DFT results

TiRu2Si in Fm-3m, No. 225 by PET-OMAD-S (machine-learned potential) => bulk modulus 242 GPa